First-principles data

Within HSE, CaIn2P2 (space group P63/mmc) is found to have a volume of the conventional unit cell of 247.7 Å³, a number of formula units Z of 2 and a volume per atom of 24.77 Å³. RuRhGa2 (space group Fm-3m) was studied in LDA, where its volume of the conventional unit cell equals 210.3 Å³ and its number of atoms in the cell equals 16. hexagonal CaNi$_3$Si$_2$ (space group P6/mmm) was studied in GGA-PBEsol, where its volume of the conventional unit cell (Z = 1) equals 81.95 Å³ and its volume per atom equals 13.66 Å³. hexagonal zinc(II) selenide (space group P6$_4$22) was studied in LDA, where its volume of the conventional unit cell equals 116.1 Å³, its number of atoms in the cell equals 6 and its volume per atom equals 19.35 Å³. monoclinic Ti$_2$GeO$_5$ (space group P2$_1$/c) was studied in r2SCAN+U, where its volume of the conventional unit cell equals 379.5 Å³ and its number of formula units Z equals 4. monoclinic ScGa$_2$RhO$_6$ (space group P2$_1$/m) was studied in r²SCAN, where its volume of the conventional unit cell equals 227.6 Å³ and its number of atoms in the cell equals 20. Within r²SCAN, WC-type niobium mononitride (space group P-6m2) is found to have a volume of the conventional unit cell (2 atoms) of 21.72 Å³. Within r²SCAN, tetragonal V$_2$Co (space group I4/mcm) is found to have a volume of the conventional unit cell of 148.7 Å³ and a number of formula units Z of 4. Within GGA-PBEsol, tetragonal Co$_2$Ni (space group P4/nmm) is found to have a volume of the conventional unit cell (Z = 2) of 62.30 Å³. CeHfRe4 (space group #164) was studied in GGA-PBE, where its volume of the conventional unit cell (12 atoms) equals 218.5 Å³. tetragonal MgCoNi$_2$C (space group P4/mmm) was studied in GGA-PBEsol, where its volume of the conventional unit cell equals 52.94 Å³ and its number of formula units Z equals 1. Within Stillinger-Weber (force field), monoclinic Hg$_3$Se$_2$S (space group Cm) is found to have a volume of the conventional unit cell of 324.9 Å³ and a number of formula units Z of 2. Within GGA-PBE, tetragonal Ca$_5$Cu$_2$Cd (space group I4/mcm) is found to have a volume of the conventional unit cell of 927.7 Å³ and a number of formula units Z of 4. tetragonal Y$_{14}$ScIn (space group P4/mmm) was studied in r²SCAN, where its volume of the conventional unit cell (16 atoms) equals 509.4 Å³ and its volume per atom equals 31.84 Å³. monoclinic Ba$_3$Ge$_2$N$_2$ (space group P2$_1$/m) was studied in GGA-PBE, where its volume of the conventional unit cell equals 369.0 Å³ and its number of atoms in the cell equals 14. Within LDA, trigonal Hf$_2$TiSiC$_4$ (space group P3m1) is found to have a volume of the conventional unit cell of 107.1 Å³, a number of formula units Z of 1 and a volume per atom of 13.39 Å³. Within PET-OMat-S (machine-learned potential), Y2NiAl4Si2 (space group I4/mmm) is found to have a volume of the conventional unit cell of 325.0 Å³, a number of atoms in the cell of 18 and a volume per atom of 18.06 Å³. Within r²SCAN, monoclinic HgSb$_2$SeSCl$_2$ (space group Cm) is found to have a volume of the conventional unit cell (14 atoms) of 405.7 Å³. Within r²SCAN, cubic RhCu$_7$ (space group Fm-3m) is found to have a volume of the conventional unit cell (Z = 4) of 382.9 Å³. Within rigid-ion Morse (force field), trigonal magnesia (space group P3m1) is found to have a volume of the conventional unit cell (12 atoms) of 145.3 Å³ and a volume per atom of 12.11 Å³. GdPtIn4 (space group Pmma) was studied in PBE+U, where its volume of the conventional unit cell (12 atoms) equals 288.0 Å³. monoclinic CaMg$_2$Al$_2$N$_4$ (space group Cm) was studied in HSE, where its volume of the conventional unit cell equals 214.6 Å³, its number of formula units Z equals 2 and its volume per atom equals 11.92 Å³. Within r2SCAN+rVV10, rhombohedral Na$_2$Ca$_3$Br$_6$Cl$_2$ (space group R-3m) is found to have a volume of the conventional unit cell (hexagonal axes, Z = 3) of 1234 Å³. monoclinic HfTiV$_2$O$_8$ (space group P2) was studied in PET-OMat-S (machine-learned potential), where its volume of the conventional unit cell (12 atoms) equals 146.6 Å³.